| crystal | symmetry | case | functional | remark | result |
|---|---|---|---|---|---|
| (ZnO)₀.₇₁₅(SnO₂)₀.₂₄₉(Al₂O₃)₀.₀₃₆ glass | - | - | r²SCAN+rVV10 | a learned potential made the glass | Cahill-Pohl minimum thermal conductivity at 300 K 0.98 W/(m K); Cahill-Pohl minimum thermal conductivity at high temperature 1.1 W/(m K); longitudinal speed of sound 5.23 km/s; transverse speed of sound 2.64 km/s |
| hexagonal SrIn₂ | P6₃/mmc, hexagonal | - | r2SCAN | - | highest phonon frequency 158 cm-1; mean phonon frequency 101 cm-1; Debye temperature of the mean phonon frequency 195 K; widest phonon gap 0 cm-1; zero point energy 18.9 meV/atom; isochoric specific heat at 298 K 0.231 J/(g K) |
| monoclinic EuCo₃O₆ | C2/m, monoclinic | - | r²SCAN+U | - | states at the Fermi level per eV per atom of its element (Eu 5d) 0.003; states at the Fermi level per eV per atom of its element (Eu 4f) 1.33; states at the Fermi level per eV per atom of its element (Co 3d) 0.13; states at the Fermi level per eV per atom of its element (O 2p) 0.074 |
| tetragonal Mg₁₄CrVO₁₆ | P4/mmm, tetragonal | - | r²SCAN+U | - | nearest neighbours (Mg–O) 2.05 Å; nearest neighbours (Cr–O) 2.10 Å; nearest neighbours (V–O) 2.10 Å |
| hexagonal ZrBeSi | P6₃/mmc, hexagonal | free holes | HSE06 + SOC | - | Seebeck coefficient at 600 K (doping 1e+18 per cm³) -16 μV/K; Seebeck coefficient at 600 K (doping 1e+19 per cm³) -15 μV/K; Seebeck coefficient at 600 K (doping 1e+20 per cm³) -8 μV/K; Seebeck coefficient at 600 K (doping 1e+21 per cm³) 43 μV/K |
| monoclinic PtSnSe₄ | C2/m, monoclinic | at 300 K | r²SCAN+rVV10 | - | frequency below which heat is carried in 100 nm grains (50%) 68 cm-1; frequency below which heat is carried in 100 nm grains (90%) 119 cm-1 |
| orthorhombic Ba₄Y₂Cu₆O₁₃ | Fmmm, orthorhombic | - | r2SCAN | - | hole mass (along a) 0.44 m_e; hole mass (along b) 0.44 m_e; hole mass (along c) 42 m_e |
| FeCo (110)/BaGeF₆ (011̄2) | - | - | r²SCAN+rVV10 | this method failed a lab check: work of separation | work of separation 0.59 J/m² |